With PBE, we obtain for zincblende gallium arsenide [#216] a cell volume V of 189.9 Å³ and a number of formula units Z of 4.
With PBEsol, we obtain for rhombohedral Cd6PbTe7 [#160] a cell volume V (hexagonal axes, 42 atoms) of 1505 Å³.
Calculations on monoclinic CoGePdSi [#6] with PET-OMat-S (machine-learned potential) yield a cell volume V of 112.4 Å³ and a number of atoms in the cell of 8.
Calculations on orthorhombic Ge3MoPd3Ti2 [#38] with HSE03 yield a cell volume V (Z = 2) of 275.7 Å³.
Calculations on LaI4 [P-1] with r2SCAN+rVV10 yield a cell volume V of 431.9 Å³ and a number of atoms in the cell of 10.
With r2SCAN+SOC, we obtain for KBiZr2O6 [Fm-3m] a cell volume V (40 atoms) of 567.4 Å³.
Calculations on In2PAs [P3m1] with PBEsol yield a cell volume V of 107.1 Å³ and a number of formula units Z of 1.
Calculations on LaMnHfO5 [Pc] with r2SCAN+U yield a cell volume V of 423.7 Å³ and a number of formula units Z of 4.
With PBEsol, we obtain for tetragonal Al2BaO6Sn [#123] a cell volume V (10 atoms) of 107.4 Å³.
With rev-vdW-DF2, we obtain for hexagonal B3In3N5P [#187] a cell volume V (12 atoms) of 173.0 Å³.
With PBEsol, we obtain for monoclinic GaN4Y3 [#12] a cell volume V of 212.2 Å³ and a number of atoms in the cell of 16.
With r2SCAN, we obtain for tetragonal Ba2CaGe3Pd4 [#115] a cell volume V (Z = 1) of 222.2 Å³.